1. TaMoN2 in P321, No. 150: HSEsol+SOC unit cell volume 129.1 Å³, number of formula units Z 3
2. Ga3Al2P4N in R3m, No. 160: SOGGA unit cell volume (hexagonal axes, 30 atoms) 549.4 Å³
3. Na2LiNi3O6 in P-1: DFT-PBEsol unit cell volume (Z = 1) 112.0 Å³
4. LaIn2GaI6 in R3, No. 146: r2SCAN+rVV10 unit cell volume (hexagonal axes, 30 atoms) 1326 Å³, volume per atom 44.21 Å³
5. Er2AlS in Cmcm: DFT-HSE06 unit cell volume (16 atoms) 353.8 Å³, volume per atom 22.11 Å³
6. BaLi2 in P6/mmm, No. 191: PET-OMat-S (machine-learned potential) unit cell volume (3 atoms) 112.7 Å³
7. NaInNpCl6 in P-31c: r2SCAN+rVV10 unit cell volume 550.8 Å³, number of atoms in the cell 18, volume per atom 30.60 Å³
8. LiMgPdSb in F-43m, No. 216: DFT-r2SCAN unit cell volume (Z = 4) 275.0 Å³